First-principles data

[PET-OMat-S (machine-learned potential)] tetragonal Co2ZrSi2 in #139: unit cell volume (10 atoms) = 135.6 Å³
[DFT-HSE06] AlB2-type BaGa2 in P6/mmm: unit cell volume (Z = 1) = 87.82 Å³
[DFT-r2SCAN] monoclinic Ca8PdSn2 in #12: unit-cell volume (22 atoms) = 689.0 Å³, volume per atom = 31.32 Å³
[SG4] Sc3Pd2Ni in P4/mmm: cell volume V = 100.8 Å³, number of atoms in the cell = 6
[PET-MAD-S 1.6 (machine-learned potential)] tetragonal Cu4As in #87: unit cell volume (10 atoms) = 124.7 Å³, volume per atom = 12.47 Å³
[DFT-PBEsol] B2 LaMg in Pm-3m: volume of the unit cell = 59.76 Å³, number of atoms in the cell = 2
[r2SCAN+rVV10] BiCuInSe4 in I-4m2: volume of the unit cell (Z = 2) = 340.3 Å³
[DFT-r2SCAN] cubic Tb2RhIr in #225: cell volume = 319.2 Å³, number of formula units Z = 4
[SevenNet-l3i5 (machine-learned potential)] rhombohedral In2PSb in #166: volume of the conventional unit cell (hexagonal axes) = 300.6 Å³, number of formula units Z = 3
[DFT-PBE] cubic Co21Ga2B6 in #225: unit cell volume = 1141 Å³, number of formula units Z = 4, volume per atom = 9.840 Å³
[DFT-r2SCAN] monoclinic LuCu5S4 in #12: volume of the unit cell = 331.6 Å³, number of atoms in the cell = 20, volume per atom = 16.58 Å³
[DFT-r2SCAN] triclinic Ba5Ta24SiO66 in #1: unit cell volume = 1288 Å³, number of atoms in the cell = 96
[DFT-r2SCAN] bixbyite Sc2O3: unit-cell volume (80 atoms) = 951.2 Å³
[DFT-HSE06] CdSbAsO6 in P312: unit cell volume = 107.8 Å³, number of formula units Z = 1
[DFT-HSE06] triclinic Ti8Ge16O47Se in #1: unit-cell volume = 941.0 Å³, number of atoms in the cell = 72
[PET-MAD-S 1.6 (machine-learned potential)] orthorhombic YSn2 in #63: cell volume = 315.6 Å³, number of atoms in the cell = 12
[DFT-PBEsol] CoPt7Si2 in I4/mmm: cell volume = 297.2 Å³, number of atoms in the cell = 20
[MACE-MPA-0 (machine-learned potential)] rhombohedral Zn5Se2Te3 in #160: unit cell volume (hexagonal axes) = 822.3 Å³, number of formula units Z = 3
[DFT-r2SCAN] monoclinic Sb2Ga2S5Se in #5: cell volume (20 atoms) = 519.2 Å³
[DFT-PBEsol] rhombohedral Al2InGaO6 in #146: conventional cell volume (hexagonal axes) = 291.3 Å³, number of atoms in the cell = 30
[DFT-PBE] tetragonal Mg2CuZnO4 in #99: volume of the unit cell (8 atoms) = 78.18 Å³
[PET-OMAD-S (machine-learned potential)] fluorite-type PtGa2 in #225: unit cell volume (Z = 4) = 207.4 Å³
[DFT-HSE06] monoclinic Ba2CaNbO6 in #12: cell volume V (20 atoms) = 306.0 Å³
[DFT-PBEsol] In3Al2PAs4 in R3m: cell volume V (hexagonal axes) = 763.8 Å³, number of atoms in the cell = 30
[DFT-PBEsol] tetragonal YHfIr2Al in #119: cell volume V = 193.3 Å³, number of formula units Z = 2
[DFT-r2SCAN] Ag2BeSnS4 in I-4: unit cell volume (Z = 2) = 339.7 Å³, volume per atom = 21.23 Å³
[rigid-ion Morse (force field)] ZnZrO3 in R-3: unit cell volume (hexagonal axes, 30 atoms) = 351.7 Å³
[DFT-PBE] C15 ZrMo2: conventional cell volume = 441.1 Å³, number of formula units Z = 8
[AM05] orthorhombic AgInTeSe in #25: volume of the unit cell (4 atoms) = 121.6 Å³
[DFT-HSE06] YRuIrGa2 in I-4m2: volume of the unit cell = 178.5 Å³, number of formula units Z = 2
[optB88-vdW] Ta5Ru in Cmmm: unit cell volume (12 atoms) = 207.7 Å³
[PBE+D3] zinc-blende CdSe in F-43m: unit-cell volume = 228.2 Å³, number of formula units Z = 4